DFT results

triclinic YAm₃Ti₄O₁₂ (P1, #1) | r²SCAN+U | field gradient Vzz (Y): -5.94 ×10²¹ V/m² | field gradient's asymmetry (Y): 0.23